At the DFT (r2SCAN) level, Ni9Ga2Sn [P4/mmm] shows a CIELAB lightness of 86, a colour parameter a* of -4, a colour coordinate b* of 8 and a CIELAB chroma C* of 9.

According to DFT (r2SCAN), MnRh4Zn3 [Pmmm] has a CIELAB lightness of 77, a colour parameter a* of 1, a colour coordinate b* of -1 and a CIELAB chroma C* of 2.

At the r2SCAN+rVV10 level, LaTh₃Bi₄ [Cmmm] shows a CIELAB lightness of 66, a colour parameter a* of -2, a colour coordinate b* of -7 and a CIELAB chroma C* of 8.

According to DFT (r2SCAN), Ag8Zn2Sn [C2/m] has a CIELAB lightness of 87, a colour parameter a* of -1, a colour coordinate b* of 0.00 and a CIELAB chroma C* of 1.

At the DFT (r2SCAN) level, Zr₄O [Cmce] shows a CIELAB lightness of 80, a colour parameter a* of -1, a colour coordinate b* of 3 and a CIELAB chroma C* of 3.

According to DFT (r2SCAN), Sc₂Fe₃Co [P6₃/mmc] has a CIELAB lightness of 78, a colour parameter a* of 3, a colour coordinate b* of 0.00 and a CIELAB chroma C* of 3.

At the DFT (r2SCAN) level, La7Co2Zn2 [Cmmm] shows a CIELAB lightness of 81, a colour parameter a* of 1, a colour coordinate b* of 2 and a CIELAB chroma C* of 2.

According to DFT (r2SCAN), Ta₃Nb₄Zn [P4/mmm] has a CIELAB lightness of 81, a colour parameter a* of 0.00, a colour coordinate b* of 8 and a CIELAB chroma C* of 8.